Simulation summary

With DFT (PBEsol), we obtain for Nb₃VAu₄Al₄ [C2/m, No. 12] a unit-cell volume (Z = 2) of 387.0 Å³ and a volume per atom of 16.13 Å³.

Calculations on LaAlSe₂ [Cm, No. 8] with DFT (PBEsol) yield a unit cell volume (16 atoms) of 383.2 Å³.

Calculations on AlGa₃PAsSb₂ [Pm, No. 6] with SevenNet-0 (machine-learned potential) yield a unit cell volume of 206.4 Å³ and a number of formula units Z of 1.

With DFT (LDA), we obtain for TaRuAs [F4̄3m, No. 216] a cell volume of 201.6 Å³ and a number of atoms in the cell of 12.

With DFT (r2SCAN), we obtain for Y5ZrIn6 [C2/m] a unit cell volume of 614.2 Å³ and a number of formula units Z of 2.

Calculations on K₂O₂ [Cmce, No. 64] with hybrid DFT (HSE06) yield a cell volume V of 305.6 Å³ and a number of atoms in the cell of 16.

With r²SCAN+rVV10, we obtain for Cd(OH)Cl [P6₃mc, No. 186] a unit cell volume (8 atoms) of 117.8 Å³.

With rVV10, we obtain for ZrPt₂SSe₅ [P3m1, No. 156] a unit cell volume (9 atoms) of 205.2 Å³.